Computed values

Th2S3-type titanium(III) oxide (No. 62) was studied in r2SCAN+DMFT at 600 K, where its magnetic-ion share of the DMFT DOS at the gap edge where that share is smaller (0 if gapless or if a wide band sets the gap) equals 0.00 %.

ZrV3O9 (Cc) was studied in PBEsol+DMFT at 600 K, where its magnetic-ion share of the DMFT DOS at the gap edge where that share is smaller (0 if gapless or if a wide band sets the gap) equals 38 %.

Co$_6$TaTi (No. 225) (double counting: fixed, bands: pbesol, kelvin: 600) was studied in PBEsol+DMFT at 600 K with a fixed double counting, where its magnetic-ion share of the DMFT DOS at the gap edge where that share is smaller (0 if gapless or if a wide band sets the gap) equals 0.00 %.

Within PBEsol+DMFT at 600 K with a fixed double counting, V$_2$TeSe$_3$ (No. 6) is found to have a magnetic-ion share of the DMFT DOS at the gap edge where that share is smaller (0 if gapless or if a wide band sets the gap) of 0.00 %.